First-principles data

Ca$_3$GaZn$_3$ (C2/m, monoclinic) / r²SCAN / E_above_hull 25 meV atom⁻¹ / cohesive energy per atom 2.27 eV/atom / DOS(E$_F$) 0.57 per eV per atom / γ$_{bare}$ 9.38 mJ/(mol K²) / ρ 3.84 g/cc